BiSc2SbO8 (#65)
functional: r2SCAN
mean longitudinal polar phonon: 73 meV

La2Hf2O5Te2 (#139)
functional: r²SCAN+rVV10 and r²SCAN
mean longitudinal polar phonon: 52 meV

LaSbS3 (#14)
functional: r²SCAN+rVV10 and r²SCAN
mean longitudinal polar phonon: 26 meV

Ca2MgN2 (#14)
functional: r2SCAN
mean longitudinal polar phonon: 65 meV

InSiSe3 (#162)
functional: r²SCAN+rVV10 and r²SCAN
mean longitudinal polar phonon: 23 meV

Lu2TiO5 (#62)
functional: r2SCAN
mean longitudinal polar phonon: 72 meV

SrAgScSe3 (P21/m)
functional: r2SCAN
mean longitudinal polar phonon: 27 meV

Bi3SbO7 (P-1)
functional: r2SCAN
mean longitudinal polar phonon: 49 meV